Computed values

compound  symmetry  theory  remark  result
In$_3$Al$_4$AsBi$_6$  R3m, no. 160  PBEsol  -  conventional cell volume (hexagonal axes) 1390 Å³; number of atoms in the cell 42
BaAg2SiSe4  I-42m  PBEsol  -  conventional cell volume 406.1 Å³; number of formula units Z 2
CuCo$_2$VTa$_2$  C2/m, no. 12  r2SCAN+rVV10  -  conventional cell volume (Z = 2) 157.1 Å³
LiAu4In  C2/m  r2SCAN  -  conventional cell volume (Z = 2) 210.2 Å³
TiCl$_4$  P2/c, no. 13  PBE+D3(BJ)  -  conventional cell volume (Z = 2) 248.0 Å³
MoTiSi$_4$  F222, no. 22  LDA  -  conventional cell volume (24 atoms) 318.6 Å³; volume per atom 13.27 Å³
Co$_3$Al$_2$NiPt$_4$  Amm2, no. 38  PBEsol  -  conventional cell volume (20 atoms) 257.6 Å³
Ni$_2$BaSi  R3m, no. 160  r2SCAN  -  conventional cell volume (hexagonal axes, 12 atoms) 242.3 Å³; volume per atom 20.19 Å³
NbMoS3  P21/m  GFN1-xTB (tight binding)  -  conventional cell volume (Z = 2) 171.8 Å³
bcc Nb  -  r2SCAN  -  conventional cell volume (2 atoms) 36.02 Å³
SnHfS$_4$  P$\bar{3}$m1, no. 164  r2SCAN+D3(BJ)  -  conventional cell volume 544.8 Å³; number of atoms in the cell 24; volume per atom 22.70 Å³
PtSi$_2$  Fm$\bar{3}$m, no. 225  r2SCAN  -  conventional cell volume (12 atoms) 191.6 Å³
CoLa$_2$Ca$_2$  P4/mmm, no. 123  r2SCAN  -  conventional cell volume 171.4 Å³; number of atoms in the cell 5
ScBa$_2$AsS$_6$  Fm$\bar{3}$m, no. 225  PBEsol  -  conventional cell volume (Z = 4) 919.8 Å³; volume per atom 22.99 Å³
Co$_5$CuMo$_2$  Amm2, no. 38  r2SCAN  doubtful: a missing or small moment may come from starting with too little spin, or none  conventional cell volume (Z = 2) 182.2 Å³
IrRhP  P4$_2$/mmc, no. 131  r2SCAN  -  conventional cell volume (6 atoms) 84.42 Å³; volume per atom 14.07 Å³
rock-salt PaP  -  r2SCAN  -  conventional cell volume (Z = 4) 177.2 Å³; volume per atom 22.15 Å³
TiS$_2$  P6$_3$/mmc, no. 194  r2SCAN+D3(BJ)  -  conventional cell volume (6 atoms) 115.4 Å³; volume per atom 19.24 Å³
SrCu2CoOSe2  C2  r2SCAN  -  conventional cell volume 479.1 Å³; number of atoms in the cell 28
cubic HgTe  F$\bar{4}$3m, no. 216  SCAN  -  conventional cell volume 273.2 Å³; number of formula units Z 4
InCo$_2$Sc$_2$  P4/mbm, no. 127  r2SCAN  -  conventional cell volume (10 atoms) 173.7 Å³
CrPbO$_4$  P2$_1$/c, no. 14  vdW-DF-cx  -  conventional cell volume 348.5 Å³; number of atoms in the cell 24
Mn$_3$Si  Pm$\bar{3}$n, no. 223  MS-PBEl  doubtful  conventional cell volume (Z = 2) 85.58 Å³
Co$_3$BN$_3$  P4/mmm, no. 123  PBEsol  not the ground state  conventional cell volume (7 atoms) 58.43 Å³